{"formula": "monoclinic Rb3Ac2BiS6", "sg": "C2/m, #12", "case": "N_S, 8j site at (0.23, 0.34, 0.71), most favorable growth conditions for the defect", "xc": "r2SCAN+rVV10 with HSE06 band edges", "formation energy with Fermi level in mid gap [eV]": 2.89}
{"formula": "monoclinic Sr2BiScO6", "sg": "P2_1/c, #14", "case": "V_O, 4e site, x = 0.25, y = 0.71, z = 0.04, in the growth limit that most favours the defect", "xc": "r2SCAN with HSE06 band edges", "remark": "further charges may be stable", "formation energy with Fermi level in mid gap [eV]": 1.12}